Calculated properties

Formula & Space group & Functional & Hole density-of-states effective mass [m₀] & N$_{V}$ (300 K) [cm⁻³] & Energy spacing of the two uppermost valence bands [eV] \\
\hline
TbErCl$_{6}$ (terbium erbium chloride) & C2, no. 5 & r2SCAN+rVV10 & 2.9 & 1.2e+20 & 0.19 \\
V$_{2}$O$_{5}$ (vanadium(V) oxide) & Pnma, no. 62 & r2SCAN+rVV10 & 9.2 & 7e+20 & 0.00 \\